{"compound": "WTiSi", "space_group": "Pnma, no. 62", "system": "V_{Ti}× defect, 24-atom supercell, referenced to the pure elements", "method": "r2SCAN-L", "remark": "doubtful: it includes the strain energy of another functional's geometry", "formation energy E_f [eV]": 3.40}
{"compound": "Sr2NI", "space_group": "R-3m, no. 166", "system": "electrons as charge carriers", "method": "HSE06 with spin–orbit coupling", "(S²σ/τ)_max at T = 300 K [×10¹⁰ W/(m K² s)]": 13, "(S²σ/τ)_max at T = 600 K [×10¹⁰ W/(m K² s)]": 36, "(S²σ/τ)_max at T = 900 K [×10¹⁰ W/(m K² s)]": 62}